Simulation summary

At the r2SCAN+SOC level, cubic AlH₆LiNa₂ [Fm3̄m, no. 225] shows a magnitude of the valence-band spin splitting of 0.00 meV, a spin-splitting parameter α of the valence band of 0.00 eV Å, a magnitude of the conduction-band spin splitting of 0.00 meV and a coefficient α of the linear-in-k spin splitting in the conduction band of 0.00 eV Å.

At the r2SCAN+SOC level, monoclinic AgTaF₆ (silver hexafluorotantalate) [C2/m, no. 12] shows a magnitude of the valence-band spin splitting of 0.00 meV, a spin-splitting parameter α of the valence band of 0.00 eV Å, a magnitude of the conduction-band spin splitting of 0.00 meV and a coefficient α of the linear-in-k spin splitting in the conduction band of 0.00 eV Å.

At the r2SCAN+SOC level, cubic AuNa₃O [Pm3̄m, no. 221] shows a magnitude of the valence-band spin splitting of 0.00 meV, a spin-splitting parameter α of the valence band of 0.00 eV Å, a magnitude of the conduction-band spin splitting of 0.00 meV and a coefficient α of the linear-in-k spin splitting in the conduction band of 0.00 eV Å.

According to r2SCAN+SOC, tetragonal Ba₂F₈LaNa [I4̄m2, no. 119] has a magnitude of the valence-band spin splitting of 2 meV, a spin-splitting parameter α of the valence band of 0.05 eV Å and a magnitude of the conduction-band spin splitting of 12 meV.

At the r2SCAN+SOC level, monoclinic C₆H₄Cl₂O₂S [P2₁/c, no. 14] shows a magnitude of the valence-band spin splitting of 0.00 meV, a spin-splitting parameter α of the valence band of 0.00 eV Å, a magnitude of the conduction-band spin splitting of 0.00 meV and a coefficient α of the linear-in-k spin splitting in the conduction band of 0.00 eV Å.

According to r2SCAN+SOC, Ba2Mg2P3 [C2/m] has a magnitude of the valence-band spin splitting of 0.00 meV, a spin-splitting parameter α of the valence band of 0.00 eV Å, a magnitude of the conduction-band spin splitting of 0.00 meV and a coefficient α of the linear-in-k spin splitting in the conduction band of 0.00 eV Å.

According to r2SCAN+SOC, orthorhombic AgAlLa₂S₅ [Cmc2₁, no. 36] has a magnitude of the valence-band spin splitting of 0.00 meV and a magnitude of the conduction-band spin splitting of 0.00 meV.

At the r2SCAN+SOC level, orthorhombic CsInO₄Si [Imm2, no. 44] shows a magnitude of the valence-band spin splitting of 0.00 meV and a magnitude of the conduction-band spin splitting of 0.00 meV.

According to r2SCAN+SOC, Rb2UOS3 [Immm] has a magnitude of the valence-band spin splitting of 0.00 meV, a spin-splitting parameter α of the valence band of 0.00 eV Å, a magnitude of the conduction-band spin splitting of 0.00 meV and a coefficient α of the linear-in-k spin splitting in the conduction band of 0.00 eV Å.

At the r2SCAN+SOC level, tetragonal CdH₅Rb₃ [I4/mcm, no. 140] shows a magnitude of the valence-band spin splitting of 0.00 meV, a spin-splitting parameter α of the valence band of 0.00 eV Å, a magnitude of the conduction-band spin splitting of 0.00 meV and a coefficient α of the linear-in-k spin splitting in the conduction band of 0.00 eV Å.

At the r2SCAN+SOC level, monoclinic CaO₇Si₂Th [C2, no. 5] shows a magnitude of the valence-band spin splitting of 100 meV, a magnitude of the conduction-band spin splitting of 5 meV and a coefficient α of the linear-in-k spin splitting in the conduction band of 0.18 eV Å.

According to r2SCAN+SOC, AuAlTe2 [P1] has a magnitude of the valence-band spin splitting of 7 meV, a spin-splitting parameter α of the valence band of 0.31 eV Å, a magnitude of the conduction-band spin splitting of 24 meV and a coefficient α of the linear-in-k spin splitting in the conduction band of 0.40 eV Å.